DFT-r2SCAN predicts that CCe<sub>4</sub>O<sub>3</sub> in R-3m has a cell volume (hexagonal axes, Z = 3) of 392.2 Å³ and a volume per atom of 16.34 Å³. r²SCAN+rVV10 gives As<sub>2</sub>MgZn<sub>2</sub> in P-3m1 a unit-cell volume (5 atoms) of 93.60 Å³. vdW-DF3-opt1 gives calcium magnesium oxide in P4/nmm a volume of the conventional unit cell of 100.8 Å³ and a number of formula units Z of 2. DFT-r2SCAN gives Ge<sub>6</sub>S<sub>3</sub>SeTe<sub>2</sub> in C2/m a unit cell volume (24 atoms) of 549.2 Å³. DFT-HSE06 gives Cd5Hg2Te7 in R3m a volume of the unit cell (hexagonal axes, Z = 3) of 1484 Å³. DFT-r2SCAN gives Pd<sub>2</sub>SrY in Pmmn a cell volume of 199.3 Å³ and a number of atoms in the cell of 8. MS1 predicts that stannite CdCu<sub>2</sub>SiTe<sub>4</sub> has a cell volume V (Z = 2) of 441.6 Å³. r²SCAN+rVV10 gives HfNSTi in R3m a unit cell volume (hexagonal axes) of 157.9 Å³ and a number of atoms in the cell of 12. DFT (LDA) predicts that Bi<sub>4</sub>GaSi<sub>3</sub>Sn<sub>4</sub> in Cm has a cell volume of 584.6 Å³ and a number of atoms in the cell of 24. SevenNet-l3i5 (machine-learned potential) gives CaH2 in Fm-3m a cell volume V (Z = 4) of 159.8 Å³ and a volume per atom of 13.32 Å³. PBEsol+D4 predicts that Ba<sub>3</sub>O<sub>2</sub>S<sub>3</sub>Si in Cmm2 has a unit cell volume (Z = 2) of 437.2 Å³ and a volume per atom of 24.29 Å³. DFT-r2SCAN gives AsIn<sub>7</sub>P<sub>3</sub>Sb<sub>3</sub> in R3m a unit cell volume (hexagonal axes) of 1262 Å³ and a number of formula units Z of 3. SevenNet-l3i5 (machine-learned potential) predicts that CuFeSi in Cmcm has a cell volume V of 143.7 Å³ and a number of formula units Z of 4. DFT-PBEsol gives CGeSn<sub>2</sub> in P3m1 a unit cell volume of 346.5 Å³ and a number of formula units Z of 4. DFT-r2SCAN predicts that Ga<sub>5</sub>Sc<sub>4</sub>Sr in P4/mmm has a conventional cell volume of 204.3 Å³, a number of atoms in the cell of 10 and a volume per atom of 20.43 Å³. DFT (LDA) predicts that CaF<sub>6</sub>K<sub>2</sub>Mg in Fm-3m has a unit-cell volume (Z = 4) of 564.1 Å³.